First-principles data

AgAlSeS (I212121) was studied in HSE06 with spin-orbit coupling where it matters, at 300 K, where its density-of-states mass of the holes in HSE06 equals 1.71 mₑ.
Within HSE06 with spin-orbit coupling where it matters, at 300 K, PbIn2O4 (Pnma) (carriers: holes) is found to have a density-of-states mass of the holes in HSE06 of 2.57 mₑ.